{"formula": "amorphous Si61Y39 oxynitride with 27% N", "xc": "r2SCAN+rVV10", "remark": "a learned potential made the glass", "phonon contribution to the entropy at room temperature [k_B per atom]": 1.89, "ZPVE [meV/atom]": 90.1}
{"formula": "amorphous germanium-silicon-tellurium (43 at.% Ge, 19 at.% Si and 38 at.% Te)", "xc": "r2SCAN+rVV10", "remark": "a learned potential made the glass", "phonon contribution to the entropy at room temperature [k_B per atom]": 4.64, "ZPVE [meV/atom]": 30.2}
{"formula": "amorphous germanium-arsenic-selenium (27 at.% Ge, 38 at.% As and 35 at.% Se)", "xc": "r2SCAN+rVV10", "remark": "a learned potential made the glass", "phonon contribution to the entropy at room temperature [k_B per atom]": 4.63, "ZPVE [meV/atom]": 28.5}
{"formula": "a-Si17.2Al9.4Zr9.4Sr4.9O33.1N26", "xc": "r2SCAN+rVV10", "remark": "a learned potential made the glass", "phonon contribution to the entropy at room temperature [k_B per atom]": 1.84, "ZPVE [meV/atom]": 89.5}
{"formula": "amorphous Si44Ca40Al16 oxide", "xc": "r2SCAN+rVV10", "remark": "a learned potential made the glass", "phonon contribution to the entropy at room temperature [k_B per atom]": 2.02, "ZPVE [meV/atom]": 86.7}
{"formula": "amorphous Zr73W27", "xc": "DFT (r2SCAN)", "remark": "a learned potential made the glass", "phonon contribution to the entropy at room temperature [k_B per atom]": 4.79, "ZPVE [meV/atom]": 24.1}
{"formula": "a-Si0.66N0.34:H (6 at.% H, 2.383 g/cm3)", "xc": "r2SCAN+rVV10", "remark": "a learned potential made the glass", "phonon contribution to the entropy at room temperature [k_B per atom]": 1.70, "ZPVE [meV/atom]": 95.0}
{"formula": "amorphous germanium-antimony-sulfur (30 at.% Ge, 21 at.% Sb and 49 at.% S)", "xc": "r2SCAN+rVV10", "remark": "a learned potential made the glass", "phonon contribution to the entropy at room temperature [k_B per atom]": 4.23, "ZPVE [meV/atom]": 34.3}
{"formula": "amorphous germanium-antimony-selenium-sulfur (7 at.% Ge, 31 at.% Sb, 12 at.% Se and 50 at.% S)", "xc": "r2SCAN+rVV10", "remark": "a learned potential made the glass", "phonon contribution to the entropy at room temperature [k_B per atom]": 4.46, "ZPVE [meV/atom]": 32.6}
{"formula": "a-Hf19.7Ti7.9La6.9O65.5", "xc": "r2SCAN+rVV10", "remark": "a learned potential made the glass", "phonon contribution to the entropy at room temperature [k_B per atom]": 2.48, "ZPVE [meV/atom]": 66.2}
{"formula": "amorphous Ge44Sb17Se39", "xc": "r2SCAN+rVV10", "remark": "a learned potential made the glass", "phonon contribution to the entropy at room temperature [k_B per atom]": 4.83, "ZPVE [meV/atom]": 26.2}
{"formula": "amorphous indium-tellurium-selenium (18 at.% In, 70 at.% Te and 12 at.% Se)", "xc": "r2SCAN+rVV10", "remark": "a learned potential made the glass", "phonon contribution to the entropy at room temperature [k_B per atom]": 5.93, "ZPVE [meV/atom]": 17.9}